Computed values

According to r2SCAN meta-GGA, Ti4SnC3 in P63/mmc has a minimum over directions of the r2SCAN phonon-limited resistivity ρ at room temperature of 18.19 μΩ-cm, a r2SCAN electrical resistivity anisotropy ratio (max/min) of 1.75, a Ziman resistivity ρ$_{e}$-ph at T = 77 K (r²SCAN) of 1.42 μΩ-cm, a temperature coefficient of the phonon-limited resistivity at room temperature in r2SCAN of 0.468 % per K, an electron transport lifetime τ$_{tr}$ at room temperature (Drude model, r2SCAN) of 18.7 fs and a r2SCAN plasma frequency of 3.51 eV.